Computed values

| Formula | Space group | Theory | Result |
|---|---|---|---|
| C15H13ClN4O4 | P-1, No. 2 | r²SCAN+rVV10 shifted to the HSE06 gap | direct-transition absorption onset at α = 1 × 10⁴ cm⁻¹ 3.71 eV; calculated blueshift of the absorption onset from the bandgap 0.08 eV; direct-transition absorption onset at α = 10 × 10⁴ cm⁻¹ 3.86 eV; direct contribution to the absorption coefficient at 589 nm 0.00 per μm; photovoltaic efficiency limit of a 0.5 μm film from direct optical transitions 0.5 % |
| CoMgAs2O7 | P2_1/c, No. 14 | r²SCAN+U shifted to the HSE06 gap | direct-transition absorption onset at α = 1 × 10⁴ cm⁻¹ 4.54 eV; calculated blueshift of the absorption onset from the bandgap 0.52 eV; direct-transition absorption onset at α = 10 × 10⁴ cm⁻¹ 5.70 eV; direct contribution to the absorption coefficient at 589 nm 0.00 per μm; photovoltaic efficiency limit of a 0.5 μm film from direct optical transitions 0.0 % |
| TlNaCsBr3 | P2_1/m, No. 11 | r²SCAN shifted to the HSE06 gap + SOC | direct-transition absorption onset at α = 1 × 10⁴ cm⁻¹ 3.95 eV; calculated blueshift of the absorption onset from the bandgap 0.16 eV; direct-transition absorption onset at α = 10 × 10⁴ cm⁻¹ 4.24 eV; direct contribution to the absorption coefficient at 589 nm 0.00 per μm; photovoltaic efficiency limit of a 0.5 μm film from direct optical transitions 0.1 % |
| AgKSeCl6 | P312, No. 149 | r²SCAN+rVV10 shifted to the HSE06 gap | direct-transition absorption onset at α = 1 × 10⁴ cm⁻¹ 3.20 eV; calculated blueshift of the absorption onset from the bandgap 0.02 eV; direct-transition absorption onset at α = 10 × 10⁴ cm⁻¹ 3.40 eV; direct contribution to the absorption coefficient at 589 nm 0.00 per μm; photovoltaic efficiency limit of a 0.5 μm film from direct optical transitions 2.7 % |
| C24H38N6O4P2PdS4 | P-1 | r²SCAN+rVV10 shifted to the HSE06 gap | direct-transition absorption onset at α = 1 × 10⁴ cm⁻¹ 3.78 eV; calculated blueshift of the absorption onset from the bandgap 0.53 eV; direct-transition absorption onset at α = 10 × 10⁴ cm⁻¹ 4.01 eV; direct contribution to the absorption coefficient at 589 nm 0.00 per μm; photovoltaic efficiency limit of a 0.5 μm film from direct optical transitions 0.5 % |
| βII-CoLi2SiO4 | - | r²SCAN+U shifted to the HSE06 gap | direct-transition absorption onset at α = 1 × 10⁴ cm⁻¹ 5.11 eV; calculated blueshift of the absorption onset from the bandgap 0.13 eV; direct-transition absorption onset at α = 10 × 10⁴ cm⁻¹ 6.14 eV; direct contribution to the absorption coefficient at 589 nm 0.00 per μm; photovoltaic efficiency limit of a 0.5 μm film from direct optical transitions 0.0 % |
| C20H36N2O4 | P-1, No. 2 | r²SCAN+rVV10 shifted to the HSE06 gap | direct-transition absorption onset at α = 1 × 10⁴ cm⁻¹ 4.79 eV; calculated blueshift of the absorption onset from the bandgap 0.01 eV; direct-transition absorption onset at α = 10 × 10⁴ cm⁻¹ 5.59 eV; direct contribution to the absorption coefficient at 589 nm 0.00 per μm; photovoltaic efficiency limit of a 0.5 μm film from direct optical transitions 0.0 % |
| hexagonal Li2O2 | P6_3/mmc, No. 194 | r²SCAN shifted to the HSE06 gap | direct-transition absorption onset at α = 1 × 10⁴ cm⁻¹ 4.46 eV; calculated blueshift of the absorption onset from the bandgap 0.02 eV; direct contribution to the absorption coefficient at 589 nm 0.00 per μm; photovoltaic efficiency limit of a 0.5 μm film from direct optical transitions 0.0 % |
| GaLaBa2S5 | P-1, No. 2 | r²SCAN+rVV10 shifted to the HSE06 gap | direct-transition absorption onset at α = 1 × 10⁴ cm⁻¹ 3.71 eV; calculated blueshift of the absorption onset from the bandgap 0.57 eV; direct-transition absorption onset at α = 10 × 10⁴ cm⁻¹ 4.20 eV; direct contribution to the absorption coefficient at 589 nm 0.00 per μm; photovoltaic efficiency limit of a 0.5 μm film from direct optical transitions 0.6 % |
| C13H13N3O2S | P-1 | r²SCAN+rVV10 shifted to the HSE06 gap | direct-transition absorption onset at α = 1 × 10⁴ cm⁻¹ 3.65 eV; calculated blueshift of the absorption onset from the bandgap 0.06 eV; direct-transition absorption onset at α = 10 × 10⁴ cm⁻¹ 3.78 eV; direct contribution to the absorption coefficient at 589 nm 0.00 per μm; photovoltaic efficiency limit of a 0.5 μm film from direct optical transitions 0.7 % |
| C3H7NO2S | P212121 | r²SCAN+rVV10 shifted to the HSE06 gap | direct-transition absorption onset at α = 1 × 10⁴ cm⁻¹ 6.22 eV; calculated blueshift of the absorption onset from the bandgap 0.06 eV; direct-transition absorption onset at α = 10 × 10⁴ cm⁻¹ 6.38 eV; direct contribution to the absorption coefficient at 589 nm 0.00 per μm; photovoltaic efficiency limit of a 0.5 μm film from direct optical transitions 0.0 % |
| YNH15B3 | Cmc2_1, No. 36 | r²SCAN+rVV10 shifted to the HSE06 gap | direct-transition absorption onset at α = 1 × 10⁴ cm⁻¹ 6.21 eV; calculated blueshift of the absorption onset from the bandgap 0.27 eV; direct-transition absorption onset at α = 10 × 10⁴ cm⁻¹ 6.73 eV; direct contribution to the absorption coefficient at 589 nm 0.00 per μm; photovoltaic efficiency limit of a 0.5 μm film from direct optical transitions 0.0 % |
| In2SiO5 | Pnnm | r²SCAN shifted to the HSE06 gap | direct-transition absorption onset at α = 1 × 10⁴ cm⁻¹ 4.12 eV; calculated blueshift of the absorption onset from the bandgap 0.28 eV; direct-transition absorption onset at α = 10 × 10⁴ cm⁻¹ 5.55 eV; direct contribution to the absorption coefficient at 589 nm 0.00 per μm; photovoltaic efficiency limit of a 0.5 μm film from direct optical transitions 0.0 % |
| Sr3Ga2(SeO3)6 | R-3c | r²SCAN shifted to the HSE06 gap | direct-transition absorption onset at α = 1 × 10⁴ cm⁻¹ 5.50 eV; calculated blueshift of the absorption onset from the bandgap 0.14 eV; direct-transition absorption onset at α = 10 × 10⁴ cm⁻¹ 5.77 eV; direct contribution to the absorption coefficient at 589 nm 0.00 per μm; photovoltaic efficiency limit of a 0.5 μm film from direct optical transitions 0.0 % |
| CuNa5O2S | P4/mmm, No. 123 | r²SCAN shifted to the HSE06 gap | direct-transition absorption onset at α = 1 × 10⁴ cm⁻¹ 3.69 eV; calculated blueshift of the absorption onset from the bandgap 0.56 eV; direct-transition absorption onset at α = 10 × 10⁴ cm⁻¹ 4.69 eV; direct contribution to the absorption coefficient at 589 nm 0.00 per μm; photovoltaic efficiency limit of a 0.5 μm film from direct optical transitions 0.7 % |
| CuSr2Ge2O7 | P-42_1m, No. 113 | r²SCAN shifted to the HSE06 gap | direct-transition absorption onset at α = 1 × 10⁴ cm⁻¹ 3.82 eV; calculated blueshift of the absorption onset from the bandgap 0.01 eV; direct-transition absorption onset at α = 10 × 10⁴ cm⁻¹ 3.85 eV; direct contribution to the absorption coefficient at 589 nm 0.00 per μm; photovoltaic efficiency limit of a 0.5 μm film from direct optical transitions 0.2 % |
| stillwellite-type SrBAsO5 | - | r²SCAN shifted to the HSE06 gap | direct-transition absorption onset at α = 1 × 10⁴ cm⁻¹ 6.49 eV; calculated blueshift of the absorption onset from the bandgap 0.97 eV; direct-transition absorption onset at α = 10 × 10⁴ cm⁻¹ 7.25 eV; direct contribution to the absorption coefficient at 589 nm 0.00 per μm; photovoltaic efficiency limit of a 0.5 μm film from direct optical transitions 0.0 % |
| K6SI2Cl2 | C2/m, No. 12 | r²SCAN+rVV10 shifted to the HSE06 gap | direct-transition absorption onset at α = 1 × 10⁴ cm⁻¹ 3.10 eV; calculated blueshift of the absorption onset from the bandgap 0.11 eV; direct-transition absorption onset at α = 10 × 10⁴ cm⁻¹ 4.88 eV; direct contribution to the absorption coefficient at 589 nm 0.00 per μm; photovoltaic efficiency limit of a 0.5 μm film from direct optical transitions 3.5 % |
| Cs2PdCl4 | P4/mmm | r²SCAN+rVV10 shifted to the HSE06 gap | direct-transition absorption onset at α = 1 × 10⁴ cm⁻¹ 4.51 eV; calculated blueshift of the absorption onset from the bandgap 1.16 eV; direct-transition absorption onset at α = 10 × 10⁴ cm⁻¹ 4.82 eV; direct contribution to the absorption coefficient at 589 nm 0.00 per μm; photovoltaic efficiency limit of a 0.5 μm film from direct optical transitions 0.1 % |
| TiNaRbO3 | C2/c, No. 15 | r²SCAN shifted to the HSE06 gap | direct-transition absorption onset at α = 1 × 10⁴ cm⁻¹ 5.39 eV; calculated blueshift of the absorption onset from the bandgap 0.07 eV; direct-transition absorption onset at α = 10 × 10⁴ cm⁻¹ 5.55 eV; direct contribution to the absorption coefficient at 589 nm 0.00 per μm; photovoltaic efficiency limit of a 0.5 μm film from direct optical transitions 0.0 % |
| SrAtF | P4/nmm, No. 129 | r²SCAN+rVV10 shifted to the HSE06 gap | direct-transition absorption onset at α = 1 × 10⁴ cm⁻¹ 4.24 eV; calculated blueshift of the absorption onset from the bandgap 0.03 eV; direct-transition absorption onset at α = 10 × 10⁴ cm⁻¹ 5.01 eV; direct contribution to the absorption coefficient at 589 nm 0.00 per μm; photovoltaic efficiency limit of a 0.5 μm film from direct optical transitions 0.0 % |
| Sc3PtLi3O8 | R-3m, No. 166 | r²SCAN shifted to the HSE06 gap | direct-transition absorption onset at α = 1 × 10⁴ cm⁻¹ 4.57 eV; calculated blueshift of the absorption onset from the bandgap 0.61 eV; direct-transition absorption onset at α = 10 × 10⁴ cm⁻¹ 5.54 eV; direct contribution to the absorption coefficient at 589 nm 0.00 per μm; photovoltaic efficiency limit of a 0.5 μm film from direct optical transitions 0.0 % |
| MnAgNaI4 | I-4, No. 82 | r²SCAN+U+rVV10 shifted to the HSE06 gap | direct-transition absorption onset at α = 1 × 10⁴ cm⁻¹ 3.78 eV; calculated blueshift of the absorption onset from the bandgap 0.07 eV; direct-transition absorption onset at α = 10 × 10⁴ cm⁻¹ 4.49 eV; direct contribution to the absorption coefficient at 589 nm 0.00 per μm; photovoltaic efficiency limit of a 0.5 μm film from direct optical transitions 0.3 % |
| PbGa2I6 | R3 | r²SCAN+rVV10 shifted to the HSE06 gap | direct-transition absorption onset at α = 1 × 10⁴ cm⁻¹ 2.97 eV; calculated blueshift of the absorption onset from the bandgap 0.09 eV; direct-transition absorption onset at α = 10 × 10⁴ cm⁻¹ 3.20 eV; direct contribution to the absorption coefficient at 589 nm 0.00 per μm; photovoltaic efficiency limit of a 0.5 μm film from direct optical transitions 4.9 % |